Ag2In (space group Immm) by HSE06 → volume of the unit cell (6 atoms) 116.4 Å³